DFT results

With r²SCAN with spin–orbit coupling, we obtain for electrons in ZrTe5 (space group Cmcm) (remark: The undoped crystal's own electrons and holes change the coefficient by 10 μV/K or more up to 10¹⁹ per cm³ at 300 K, up to 10²⁰ at 600 K and up to 10²⁰ at 900 K, and the second set's often at heavier doping and lower temperature too. Those values hang on the gap, and on giving electrons and holes the same relaxation time. r2SCAN usually makes a gap too narrow. HSE06 gives these bands a gap of 0.07 eV) a S at carrier concentration 1e+18 cm⁻³ and T = 300 K of -89 μV K⁻¹, a S at carrier concentration 1e+19 cm⁻³ and T = 300 K of -202 μV K⁻¹, a S at carrier concentration 1e+20 cm⁻³ and T = 300 K of -154 μV K⁻¹ and a S at carrier concentration 1e+21 cm⁻³ and T = 300 K of -55 μV K⁻¹.
With r²SCAN with HSE06 band edges, we obtain for N<sub>i</sub> in L-Mg<sub>2</sub>NF (growth conditions most conducive to defect formation) a defect formation energy at the valence band maximum (q = +3) of 1.71 eV, a defect formation energy at the valence band maximum (q = +2) of 1.59 eV, a defect formation energy at the valence band maximum (q = +1) of 1.96 eV, a defect formation energy at the valence band maximum (q = 0) of 3.94 eV and a defect formation energy at the valence band maximum (q = -1) of 6.55 eV.